DFT results

As2BaCu2 in I4/mmm, #139, wavelength: 633, thickness: 10; r2SCAN; color coordinate difference a* − b* -16